First-principles data

crystal & space group & method & E − E(Pmm2 ordering) [meV per atom] \\
\hline
orthorhombic In$_{4}$N$_{2}$PAs & Aem2 & PET-MAD-S 1.6 (machine-learned potential) & -60.32 \\